Computed values

PBEsol gives Ca3Ga2Ge4O14 [C2, no. 5] (temperature: 300) a κ_lat,c (300 K, BTE, PBEsol) of 1.40 W/m·K.

PBEsol gives Sr2AgSc2Ge2VO12 [I4_1/acd, no. 142] (temperature: 300) a κ_lat,c (300 K, BTE, PBEsol) of 1.38 W/m·K.